Calculated properties

When Ba3GaB3O9 (space group R-3, rhombohedral) (at 300 K) is calculated with DFT (r2SCAN), the cubic forces at classical thermal displacements percent of harmonic is 14, the four phonon percent of heat carrying phonons scattering is 4 and the tunnelling percent of conductivity is 11.
We ran r2SCAN+rVV10 on PrKTe2 (space group R-3m, rhombohedral) (at 300 K) and found that its cubic forces at classical thermal displacements percent of harmonic is 23, its four phonon percent of heat carrying phonons scattering is 12 and its tunnelling percent of conductivity is 2.
When hollandite-type Ru6BaO12 (at 600 K) is calculated with DFT (r2SCAN), the cubic forces at classical thermal displacements percent of harmonic is 23 and the four phonon percent of heat carrying phonons scattering is 7.
We ran DFT (r2SCAN) on Ba2VS3F2 (space group Pnma) (at 600 K) and found that its cubic forces at classical thermal displacements percent of harmonic is 29, its four phonon percent of heat carrying phonons scattering is 12 and its tunnelling percent of conductivity is 17.
When Pd3As2S8 (space group P-3m1, trigonal) (at 600 K) is calculated with r2SCAN+rVV10, the cubic forces at classical thermal displacements percent of harmonic is 26, the four phonon percent of heat carrying phonons scattering is 15 and the tunnelling percent of conductivity is 11.
When SrBa3S4 (space group Cmmm, orthorhombic) (at 300 K) is calculated with r2SCAN+rVV10, the cubic forces at classical thermal displacements percent of harmonic is 19, the four phonon percent of heat carrying phonons scattering is 7 and the tunnelling percent of conductivity is 2.
When strontium hafnate (space group Pnma, orthorhombic) (at 600 K) is calculated with DFT (r2SCAN), the cubic forces at classical thermal displacements percent of harmonic is 20, the four phonon percent of heat carrying phonons scattering is 18 and the tunnelling percent of conductivity is 28.
We ran DFT (r2SCAN) on VTaCu6S8 (space group P-4m2, tetragonal) (at 300 K) and found that its cubic forces at classical thermal displacements percent of harmonic is 19, its four phonon percent of heat carrying phonons scattering is 12 and its tunnelling percent of conductivity is 2.
We ran DFT (r2SCAN) on L12 Ni3Ge (at 300 K) and found that its cubic forces at classical thermal displacements percent of harmonic is 17, its four phonon percent of heat carrying phonons scattering is 12 and its tunnelling percent of conductivity is 3.
When Bi2NiMnO6 (space group C2/c) (at 300 K) is calculated with r2SCAN+U, the cubic forces at classical thermal displacements percent of harmonic is 15, the four phonon percent of heat carrying phonons scattering is 14 and the tunnelling percent of conductivity is 19.
When Be3K4O5 (space group C2/c, monoclinic) (at 300 K) is calculated with DFT (r2SCAN), the cubic forces at classical thermal displacements percent of harmonic is 17, the four phonon percent of heat carrying phonons scattering is 17 and the tunnelling percent of conductivity is 28.
We ran DFT (r2SCAN) on sapphire (alumina) (at 600 K) and found that its cubic forces at classical thermal displacements percent of harmonic is 14, its four phonon percent of heat carrying phonons scattering is 7 and its tunnelling percent of conductivity is 7.
We ran DFT (r2SCAN) on bridgmanite (magnesium metasilicate) (at 300 K) and found that its cubic forces at classical thermal displacements percent of harmonic is 10, its four phonon percent of heat carrying phonons scattering is 8 and its tunnelling percent of conductivity is 5.
When Sr2CN2F2 (space group P-3m1, trigonal) (at 600 K) is calculated with DFT (r2SCAN), the cubic forces at classical thermal displacements percent of harmonic is 25, the four phonon percent of heat carrying phonons scattering is 39 and the tunnelling percent of conductivity is 17.
We ran r2SCAN+U on VTiO4 (space group Pmn21, orthorhombic) (at 300 K) and found that its cubic forces at classical thermal displacements percent of harmonic is 15, its four phonon percent of heat carrying phonons scattering is 7 and its tunnelling percent of conductivity is 4.
We ran DFT (r2SCAN) on RhTi2 (space group I4/mmm, tetragonal) (at 300 K) and found that its cubic forces at classical thermal displacements percent of harmonic is 10, its four phonon percent of heat carrying phonons scattering is 4 and its tunnelling percent of conductivity is 0.00.
When CaBiRuO6 (space group P-31c) (at 300 K) is calculated with DFT (r2SCAN), the cubic forces at classical thermal displacements percent of harmonic is 15, the four phonon percent of heat carrying phonons scattering is 4 and the tunnelling percent of conductivity is 5.
We ran DFT (r2SCAN) on filled skutterudite Ru4ThP12 (at 300 K) and found that its cubic forces at classical thermal displacements percent of harmonic is 12, its four phonon percent of heat carrying phonons scattering is 6 and its tunnelling percent of conductivity is 2.
We ran r2SCAN+rVV10 on ScPSe4 (space group C2/m) (at 300 K) and found that its cubic forces at classical thermal displacements percent of harmonic is 18, its four phonon percent of heat carrying phonons scattering is 12 and its tunnelling percent of conductivity is 6.
When TaIrBa2O6 (space group Fm-3m, cubic) (at 600 K) is calculated with DFT (r2SCAN), the cubic forces at classical thermal displacements percent of harmonic is 21, the four phonon percent of heat carrying phonons scattering is 9 and the tunnelling percent of conductivity is 10.
We ran r2SCAN+U on CoAuO2 (space group R-3m) (at 600 K) and found that its cubic forces at classical thermal displacements percent of harmonic is 18, its four phonon percent of heat carrying phonons scattering is 13 and its tunnelling percent of conductivity is 0.00.
We ran DFT (r2SCAN) on Rb2SrP2O6 (space group C2/m) (at 300 K) and found that its cubic forces at classical thermal displacements percent of harmonic is 15.
When CoMn5O12 (space group C2/m) (at 600 K) is calculated with r2SCAN+U+rVV10, the cubic forces at classical thermal displacements percent of harmonic is 18 and the four phonon percent of heat carrying phonons scattering is 7.
We ran DFT (r2SCAN) on AlCs3Ge2O7 (space group C2/c, monoclinic) (at 300 K) and found that its cubic forces at classical thermal displacements percent of harmonic is 17, its four phonon percent of heat carrying phonons scattering is 15 and its tunnelling percent of conductivity is 22.